compound  space group  functional  remark  result
InGaAlSe3  Cm  PET-OMat-S+D3(BJ) (machine-learned potential)  -  unit cell volume (Z = 4) 625.3 Å³; volume per atom 26.05 Å³
Hf₂TaVS₈  P3m1  vdW-DF2  -  unit-cell volume 271.2 Å³; number of atoms in the cell 12
SrLaGaO₄  I4mm  r2SCAN meta-GGA  -  volume of the conventional unit cell 186.2 Å³; number of atoms in the cell 14
InSeI  C2/m  DFT-LDA  -  unit cell volume 386.8 Å³; number of atoms in the cell 12
Zn₂SSe  R3m  r2SCAN meta-GGA  -  volume of the unit cell (hexagonal axes) 253.3 Å³; number of formula units Z 3; volume per atom 21.10 Å³
CrGeO₄  I4₁md  r²SCAN+U  -  cell volume 225.4 Å³; number of formula units Z 4; volume per atom 9.390 Å³
AgCdAsS₄  I4̄  BEEF-vdW  -  unit cell volume 341.7 Å³; number of formula units Z 2; volume per atom 24.41 Å³
YAlI₄  C2/m  rVV10  -  cell volume V 486.2 Å³; number of formula units Z 2; volume per atom 40.52 Å³
NbVS₂Se₂  P3̄m1  rVV10  -  conventional cell volume (6 atoms) 122.0 Å³; volume per atom 20.33 Å³
antifluorite Mg2Ge  Fm-3m  r2SCAN meta-GGA  -  volume of the conventional unit cell 256.6 Å³; number of formula units Z 4
RbNa₂AsCl₆  R3̄  SevenNet-l3i5+D3(BJ) (machine-learned potential)  -  unit cell volume (hexagonal axes) 903.1 Å³; number of atoms in the cell 30
ordered Cd₀.₅Hg₀.₅Se₀.₅Te₀.₅  R3m  DFT (PBE)  -  cell volume V (hexagonal axes) 400.0 Å³; number of atoms in the cell 12
Pt2Si3  P63/mmc  r2SCAN meta-GGA  -  volume of the unit cell (Z = 2) 159.0 Å³
MgCu₂Ge  Fm3̄m  MS2  -  unit-cell volume 222.9 Å³; number of formula units Z 4
SiAs  P6₃/mmc  r2SCAN meta-GGA  -  cell volume 191.6 Å³; number of atoms in the cell 8
NaGeP  P6₃mc  r2SCAN meta-GGA  -  cell volume V 129.5 Å³; number of atoms in the cell 6
CuAsS₂  R3m  DFT (PBEsol)  -  conventional cell volume (hexagonal axes) 238.7 Å³; number of formula units Z 3
PbTaAsO₆  P312  DFT (PBE)  -  unit cell volume 127.9 Å³; number of atoms in the cell 9
PtHg₈  I4/mmm  PET-OMAD-S (machine-learned potential)  -  conventional cell volume 375.0 Å³; number of formula units Z 2
lonsdaleite (C)  -  DFT-LDA  -  volume of the unit cell 22.57 Å³; number of atoms in the cell 4
ordered SrSn₀.₅Si₀.₅O₃  Fm3̄m  HSE06 hybrid DFT  -  unit cell volume (40 atoms) 453.6 Å³; volume per atom 11.34 Å³
YTiPt6  P4/mmm  HSE06 hybrid DFT  -  unit cell volume 127.6 Å³; number of atoms in the cell 8; volume per atom 15.95 Å³
NbP  I4₁md  DFT (PBE)  -  unit cell volume (8 atoms) 129.1 Å³
V₂MnRu₃  P4/mmm  r2SCAN meta-GGA  not the ground state  unit cell volume 81.51 Å³; number of formula units Z 1
HgMn₆Te₇  I4̄m2  DFT (PBEsol)  -  unit cell volume 863.4 Å³; number of atoms in the cell 28
TaNb₃C₄  Pm3̄m  r2SCAN meta-GGA  -  unit cell volume 89.76 Å³; number of formula units Z 1
NdTm₃S₆  P2₁/m  r2SCAN meta-GGA  -  conventional cell volume 457.8 Å³; number of formula units Z 2
AgCo₂Ni  Pmm2  PET-OMat-S (machine-learned potential)  -  cell volume (4 atoms) 50.60 Å³
YHBrI  P6₃mc  r²SCAN+rVV10  -  volume of the unit cell (8 atoms) 194.4 Å³; volume per atom 24.30 Å³
cubic PbHfO3  Pm-3m  revTPSS  -  volume of the conventional unit cell 69.86 Å³; number of atoms in the cell 5; volume per atom 13.97 Å³
ordered Sr₁.₇₅Ca₀.₂₅N  R3m  WC  -  unit cell volume (hexagonal axes, 36 atoms) 981.9 Å³
ThHf4N6  Cmcm  r2SCAN meta-GGA  -  unit cell volume (44 atoms) 557.5 Å³; volume per atom 12.67 Å³